Calculations on the hafnium-fluorine pair (Hf_In–F_i) in c-In2O3 with HSE06 (remark: Hf_In–F_i can rearrange into a lower defect) yield a transition level ε(1+/0) measured from the VBM of 0.71 eV and a transition level ε(1+/0) measured down from the CBM of 1.89 eV.
Calculations on magnesium at the copper position (Mg_Cu) in AlCuTe4Zn2 (I-42m) with r2SCAN+rVV10 with HSE06 band edges yield a transition level ε(1+/1-) measured from the VBM of 2.06 eV and a transition level ε(1+/1-) measured down from the CBM of 0.20 eV.